3C-SiC [F-43m], substitutional iron impurity at the carbon site (Fe_C); r2SCAN with HSE06 band edges; zero-phonon energy for hole capture at a centre of charge 0: 1.74 eV; lattice relaxation energy for hole capture by the 0 charge state: 0.39 eV; ⟨ħω⟩ (h⁺ capture, initial q = 0): 74 meV; lower-bound Huang-Rhys factor for capture of a hole by the defect with charge 0: 5.2; ΔE_b (classical, nonradiative hole capture, q = 0): 1.19 eV; emission peak energy for radiative hole capture in charge state 0: 1.36 eV
Ca2RhIr3Si4 [P-4m2]; HSE06 hybrid DFT; calculated VBM–CBM gap: 0.00 eV
ordered Mg0.5Zn0.5Sb [P42/mmc], start: HSE06; G0W0@HSE06 with spin-orbit coupling; energy margin of the topological classification (G0W0): 0.49 eV; E_inv (G0W0, negative for inverted bands): -1.00 eV; lasting inversion energy from one-shot GW: -0.49 eV
Cs3MgInSn3 [Pnma]; r2SCAN meta-GGA; calculated VBM–CBM gap: 0.78 eV